Simulation summary

B2 IrY, neutral point defect V$_{\mathrm{Y}}$, Y-rich / r2SCAN / formation energy 4.37 eV
IrAu$_{3}$OF$_{4}$ (P$\bar{1}$, triclinic) / r2SCAN / net magnetic moment 0.00 μB/atom
Pd$_{7}$Mn (Fm$\bar{3}$m, cubic), (331) slab / r2SCAN / surface energy 1.75 J/m2
V$_{2}$Ta Laves phase (Fd$\bar{3}$m, cubic), point defect Zn$_{\mathrm{V}}$, on 1 of 16 sublattice sites / r2SCAN+SOC / density of states within about 0.4 eV of the Fermi level 0.896 states/eV per atom